Calculated properties

* MnBe2O3 (Pbca, no. 61): r²SCAN+U+rVV10 volume of the conventional unit cell (Z = 4) 207.8 Å³
* MgFeAs (P4/nmm): r²SCAN volume of the unit cell (Z = 2) 97.14 Å³, volume per atom 16.19 Å³
* Co2CuAl3 (P3m1): EAM (force field) volume of the conventional unit cell 83.89 Å³, number of atoms in the cell 6
* Li2SiO3 (Cmc21, no. 36): rigid-ion Morse (force field) volume of the conventional unit cell 240.4 Å³, number of formula units Z 4
* MnFe2O4 (F-43m): GGA-PBEsol unit cell volume 570.7 Å³, number of formula units Z 8
* BaGeO3 (P212121): HSE unit-cell volume (Z = 4) 344.2 Å³
* B4N3P (P3m1): GGA-PBEsol volume of the conventional unit cell 57.12 Å³, number of formula units Z 1, volume per atom 7.141 Å³
* Pt2Mo (I4/mmm, no. 139): DFT-LDA unit cell volume (Z = 2) 89.71 Å³
* SnPbSr2O6 (P4/mmm, no. 123): MACE-MPA-0 (machine-learned potential) unit cell volume 148.5 Å³, number of formula units Z 1
* SrTiF6 (R-3): r²SCAN cell volume V (hexagonal axes, Z = 3) 407.3 Å³
* Cs2OsO2Cl4 (C2/m): r²SCAN volume of the conventional unit cell (Z = 2) 490.7 Å³
* CuAgNi4 (Amm2, no. 38): EAM (force field) unit cell volume (12 atoms) 149.5 Å³
* Mn2SiB2 (Cmmm, no. 65): r²SCAN cell volume (10 atoms) 90.90 Å³
* Bi3Te2S (P-3m1, no. 164): r²SCAN+rVV10 volume of the conventional unit cell 388.2 Å³, number of formula units Z 2
* NiSiO3 (C2/c, no. 15): r²SCAN+U unit cell volume 429.2 Å³, number of atoms in the cell 40
* Fe9O14 (P-1, no. 2): r²SCAN+U unit cell volume 234.4 Å³, number of formula units Z 1
* WGeC2 (P3m1, no. 156): GGA-PBE unit cell volume (4 atoms) 50.98 Å³, volume per atom 12.75 Å³
* GeSi2C3 (P3m1, no. 156): LAK unit cell volume (Z = 1) 68.36 Å³, volume per atom 11.39 Å³
* MgY5 (P-6m2, no. 187): MS1 unit-cell volume 196.0 Å³, number of formula units Z 1, volume per atom 32.67 Å³
* Mg3CuZn8 (R3m): r²SCAN unit-cell volume (hexagonal axes, 36 atoms) 551.9 Å³, volume per atom 15.33 Å³
* 3R-WS2 (R3m): PBEsol+D3(BJ)-ATM+SOC cell volume V (hexagonal axes, Z = 3) 149.1 Å³
* In2Ba3O5F2 (I4/mmm, no. 139): r²SCAN volume of the conventional unit cell (24 atoms) 400.9 Å³
* RbTcF6 (R-3m): vdW-DF-C09 cell volume (hexagonal axes, 24 atoms) 371.3 Å³, volume per atom 15.47 Å³
* MnInGe (P4/nmm, no. 129): PET-OMat-S (machine-learned potential) cell volume 106.8 Å³, number of formula units Z 2